According to GGA-PBE, TiWC in #156 has a volume of 13 Å³/atom.
According to GGA-PBE, Ti₅ZnIn₃ in #193 has a volume of 19 Å³/atom.